First-principles data

With r2SCAN meta-GGA, we obtain for monoclinic Li₂BiSbSe₄ (P2/m) a Vzz at the Bi nucleus of 3.96 ×10²¹ V/m², an EFG asymmetry parameter η at the Bi site of 0.14, an abs(CQ) for Bi of 40.4 MHz, a maximum bismuth nuclear quadrupole resonance (NQR) frequency of 6.72 MHz, a Vzz at the Sb nucleus of 1.56 ×10²¹ V/m² and an EFG asymmetry parameter η at the Sb site of 0.22.